Calculations on Ta2Nb5Ir (I4/mmm) with DFT (r2SCAN) yield an average net Bader charge per Ta atom of -0.06 e, an average net Bader charge per Nb atom of 0.42 e and an average net Bader charge per Ir atom of -1.97 e. With DFT (r2SCAN), we obtain for tricopper silicide (Fm-3m) an average net Bader charge per Cu atom of 0.00 e and an average net Bader charge per Si atom of 0.01 e. With r2SCAN+rVV10, we obtain for Cs2TlScBr6 (R-3) an average net Bader charge per Cs atom of 0.87 e, an average net Bader charge per Tl atom of 0.68 e, an average net Bader charge per Sc atom of 1.92 e and an average net Bader charge per Br atom of -0.73 e. Calculations on Rh5Pt6Zn (Immm) with DFT (r2SCAN) yield an average net Bader charge per Rh atom of 0.17 e, an average net Bader charge per Pt atom of -0.26 e and an average net Bader charge per Zn atom of 0.72 e. With r2SCAN+rVV10, we obtain for BaHgSn2Cl8 (P-1) an average net Bader charge per Ba atom of 1.64 e, an average net Bader charge per Hg atom of 0.91 e, an average net Bader charge per Sn atom of 1.34 e and an average net Bader charge per Cl atom of -0.65 e. With DFT (r2SCAN), we obtain for ScPt2In7 (I4/mmm) an average net Bader charge per Sc atom of 1.39 e, an average net Bader charge per Pt atom of -1.35 e and an average net Bader charge per In atom of 0.19 e. With r2SCAN+rVV10, we obtain for C18H15NO4 (P-1) an average net Bader charge per C atom of 0.27 e, an average net Bader charge per H atom of 0.09 e, an average net Bader charge per O atom of -1.20 e and an average net Bader charge per N atom of -1.33 e. Calculations on NiRhGa2 (P4/mmm) with DFT (r2SCAN) yield an average net Bader charge per Ni atom of -0.32 e, an average net Bader charge per Rh atom of -0.70 e and an average net Bader charge per Ga atom of 0.51 e.